r²SCAN+U run on MgNiGe2O6 (C2/c) finished: occupation n_2p per O atom = 5.1, normalized first moment of the occupied O 2p projected density of states about the VBM = -2.89 eV
r²SCAN run on La2MnCo2 (Immm) finished: occupation n_3d per Co atom = 7.9, cobalt 3d band centre (filled states only, Fermi level at zero) = -1.53 eV
r²SCAN run on La2Ga3Ge (P-6m2) finished: occupation n_5d per La atom = 2.1, lanthanum 5d band centre (filled states only, Fermi level at zero) = -1.85 eV, occupation n_4f per La atom = 0.1, lanthanum 4f band centre (filled states only, Fermi level at zero) = -1.59 eV, occupation n_4s per Ga atom = 1.0, gallium 4s band centre (filled states only, Fermi level at zero) = -6.82 eV
r²SCAN run on GdScGe (I4/mmm) finished: occupation n_4s per Ge atom = 1.4, germanium 4s band centre (filled states only, Fermi level at zero) = -8.39 eV, occupation n_4p per Ge atom = 3.3, germanium 4p band centre (filled states only, Fermi level at zero) = -2.14 eV
r²SCAN run on Ba3Br2F4 (I4/mmm) finished: occupation n_5p per Ba atom = 6.0, normalized first moment of the occupied Ba 5p projected density of states about the VBM = -10.22 eV, occupation n_4p per Br atom = 5.8, normalized first moment of the occupied Br 4p projected density of states about the VBM = -0.69 eV, occupation n_2p per F atom = 5.8, normalized first moment of the occupied F 2p projected density of states about the VBM = -2.56 eV
r²SCAN+rVV10 run on BiInS2 (C2/m) finished: occupation n_6s per Bi atom = 1.9, bismuth 6s band centre (filled states only, Fermi level at zero) = -10.95 eV, occupation n_6p per Bi atom = 2.7, bismuth 6p band centre (filled states only, Fermi level at zero) = -3.08 eV, occupation n_5s per In atom = 0.9, indium 5s band centre (filled states only, Fermi level at zero) = -7.08 eV
r²SCAN run on Co3Ni (P4/mmm) finished: occupation n_3d per Co atom = 7.7, cobalt 3d band centre (filled states only, Fermi level at zero) = -3.00 eV, occupation n_3d per Ni atom = 8.8, nickel 3d band centre (filled states only, Fermi level at zero) = -2.43 eV
r²SCAN run on Ca2MgCu4 (I4/mcm) finished: occupation n_3d per Cu atom = 9.8, copper 3d band centre (filled states only, Fermi level at zero) = -3.06 eV
r²SCAN run on Sc3Cu (Pnma) finished: occupation n_3d per Sc atom = 1.9, scandium 3d band centre (filled states only, Fermi level at zero) = -1.13 eV, occupation n_3d per Cu atom = 9.6, copper 3d band centre (filled states only, Fermi level at zero) = -3.46 eV
r²SCAN+rVV10 run on C7H14Cl2O3 (Pmn21) finished: occupation n_2p per C atom = 2.7, normalized first moment of the occupied C 2p projected density of states about the VBM = -4.58 eV, occupation n_1s per H atom = 0.7, normalized first moment of the occupied H 1s projected density of states about the VBM = -4.60 eV, occupation n_2p per O atom = 4.5, normalized first moment of the occupied O 2p projected density of states about the VBM = -3.17 eV
r²SCAN+rVV10 run on C22H28N2O4 (P-1) finished: occupation n_2p per C atom = 2.8, normalized first moment of the occupied C 2p projected density of states about the VBM = -5.32 eV, occupation n_1s per H atom = 0.7, normalized first moment of the occupied H 1s projected density of states about the VBM = -5.76 eV, occupation n_2p per O atom = 4.5, normalized first moment of the occupied O 2p projected density of states about the VBM = -4.94 eV
r²SCAN run on Ni3ZnB2 (C2/m) finished: occupation n_3d per Ni atom = 8.8, nickel 3d band centre (filled states only, Fermi level at zero) = -2.59 eV, occupation n_3d per Zn atom = 10, zinc 3d band centre (filled states only, Fermi level at zero) = -7.65 eV, occupation n_2p per B atom = 2.8, boron 2p band centre (filled states only, Fermi level at zero) = -5.61 eV
r²SCAN+rVV10 run on LiPd(IO3)4 (P-1) finished: occupation n_4d per Pd atom = 8.1, normalized first moment of the occupied Pd 4d projected density of states about the VBM = -3.09 eV, occupation n_5p per I atom = 2.2, normalized first moment of the occupied I 5p projected density of states about the VBM = -5.81 eV, occupation n_2p per O atom = 4.9, normalized first moment of the occupied O 2p projected density of states about the VBM = -3.23 eV
r²SCAN run on V3Fe2 (P4/mmm) finished: occupation n_3d per V atom = 4.0, vanadium 3d band centre (filled states only, Fermi level at zero) = -2.00 eV, occupation n_3d per Fe atom = 6.7, iron 3d band centre (filled states only, Fermi level at zero) = -2.98 eV
r²SCAN run on ScNiPd (C2/m) finished: occupation n_3d per Sc atom = 1.9, scandium 3d band centre (filled states only, Fermi level at zero) = -2.55 eV, occupation n_3d per Ni atom = 8.9, nickel 3d band centre (filled states only, Fermi level at zero) = -1.66 eV, occupation n_4d per Pd atom = 9.3, palladium 4d band centre (filled states only, Fermi level at zero) = -3.63 eV
r²SCAN run on TiPdPt2 (P4/mmm) finished: occupation n_3d per Ti atom = 2.7, titanium 3d band centre (filled states only, Fermi level at zero) = -3.41 eV, occupation n_4d per Pd atom = 9.2, palladium 4d band centre (filled states only, Fermi level at zero) = -3.87 eV, occupation n_5d per Pt atom = 9.0, platinum 5d band centre (filled states only, Fermi level at zero) = -4.12 eV
r²SCAN run on Ca2Ga3Ge (Cm) finished: occupation n_4s per Ga atom = 1.2, gallium 4s band centre (filled states only, Fermi level at zero) = -6.52 eV, occupation n_4p per Ga atom = 2.4, gallium 4p band centre (filled states only, Fermi level at zero) = -3.14 eV, occupation n_4s per Ge atom = 1.5, germanium 4s band centre (filled states only, Fermi level at zero) = -8.61 eV
r²SCAN run on SnV2O6 (C2/m) finished: occupation n_5s per Sn atom = 0.7, tin 5s band centre (filled states only, Fermi level at zero) = -8.53 eV, occupation n_5p per Sn atom = 0.9, tin 5p band centre (filled states only, Fermi level at zero) = -6.20 eV, occupation n_3d per V atom = 3.0, vanadium 3d band centre (filled states only, Fermi level at zero) = -4.50 eV
r²SCAN+U run on Tl2PbNi2O6 (C2/m) finished: occupation n_6p per Pb atom = 0.9, lead 6p band centre (filled states only, Fermi level at zero) = -4.65 eV, occupation n_3d per Ni atom = 8.2, nickel 3d band centre (filled states only, Fermi level at zero) = -3.41 eV, occupation n_2p per O atom = 4.9, oxygen 2p band centre (filled states only, Fermi level at zero) = -3.35 eV
r²SCAN+rVV10 run on KLiAgI3 (P21/m) finished: occupation n_3p per K atom = 6.0, normalized first moment of the occupied K 3p projected density of states about the VBM = -13.23 eV, occupation n_4d per Ag atom = 10, normalized first moment of the occupied Ag 4d projected density of states about the VBM = -2.66 eV, occupation n_5p per I atom = 5.6, normalized first moment of the occupied I 5p projected density of states about the VBM = -1.67 eV
r²SCAN+rVV10 run on C6H8Cl2N2Pd (P2/c) finished: occupation n_2p per C atom = 2.8, normalized first moment of the occupied C 2p projected density of states about the VBM = -5.39 eV, occupation n_3p per Cl atom = 5.5, normalized first moment of the occupied Cl 3p projected density of states about the VBM = -2.84 eV
r²SCAN run on high-pressure clinoenstatite (MgSiO3) (C2/c) finished: occupation n_3p per Si atom = 0.9, normalized first moment of the occupied Si 3p projected density of states about the VBM = -4.62 eV, occupation n_2p per O atom = 5.3, normalized first moment of the occupied O 2p projected density of states about the VBM = -2.81 eV
r²SCAN+rVV10 run on C16H18Cl2N2O10Pd (P-1) finished: occupation n_2p per N atom = 3.2, normalized first moment of the occupied N 2p projected density of states about the VBM = -5.20 eV, occupation n_1s per H atom = 0.6, normalized first moment of the occupied H 1s projected density of states about the VBM = -6.41 eV, occupation n_4d per Pd atom = 8.7, normalized first moment of the occupied Pd 4d projected density of states about the VBM = -1.55 eV
r²SCAN run on Cs3Sr(BO3)2 (P-3m1) finished: occupation n_5p per Cs atom = 5.9, cesium 5p band centre (filled states only, Fermi level at zero) = -7.58 eV, occupation n_2p per B atom = 1.1, boron 2p band centre (filled states only, Fermi level at zero) = -3.90 eV, occupation n_2p per O atom = 5.1, oxygen 2p band centre (filled states only, Fermi level at zero) = -2.42 eV